Computed values

When Zn$_{2}$GeSiAs$_{4}$ (I$\bar{4}$2m, tetragonal) is calculated with vdW-DF3-opt2, the cell volume V is 358.3 Å³ and the number of formula units Z is 2.